Computed values

LiNiSn (space group No. 216) was studied in r2SCAN+rVV10, where its net moment equals 0.00 μB per formula unit.